formula; space group; functional; remark; result
RbKAgO₄N; P2; DFT (r2SCAN); -; "cell volume V 599.7 Å³; number of atoms in the cell 32"
open-framework elemental silicon (Si24); Cmcm; modified Tersoff (force field); doubtful: it relaxed to a cell whose proportions differ from the given one's by over 8%; "cell volume V 525.4 Å³; number of atoms in the cell 24; volume per atom 21.89 Å³"
AlGa₆N₃As₄; R3m; PET-OMat-S (machine-learned potential); -; "cell volume V (hexagonal axes) 764.7 Å³; number of formula units Z 3; volume per atom 18.21 Å³"
Heusler Ni₂MnGe; Fm-3m; DFT (LDA); -; "cell volume V 180.1 Å³; number of formula units Z 4"
CuAu; P2₁3; DFT-PBEsol; -; "cell volume V 116.7 Å³; number of atoms in the cell 8"
thortveitite-type cadmium diarsenate; C2/m; DFT-PBEsol; -; "cell volume V 301.9 Å³; number of atoms in the cell 22"
AlFeRh₂; P4/mmm; DFT (r2SCAN); -; "cell volume V 53.24 Å³; number of formula units Z 1"
TiRb₃F₆; I4/mmm; DFT-PBEsol; -; "cell volume V 399.4 Å³; number of formula units Z 2; volume per atom 19.97 Å³"
MnY₆Te₂; P-62m; DFT (r2SCAN); -; "cell volume V (9 atoms) 251.0 Å³; volume per atom 27.89 Å³"
zirconium(IV) oxide; Pnma; rigid-ion Morse (force field); -; "cell volume V (12 atoms) 143.0 Å³; volume per atom 11.92 Å³"
Sn₂Fe₂Ag₄Se₇S; Pm; CHGNet 0.3.0 (machine-learned potential); -; cell volume V (16 atoms) 420.7 Å³
cubic caesium lead chloride; -; DFT (LDA); -; cell volume V (5 atoms) 168.2 Å³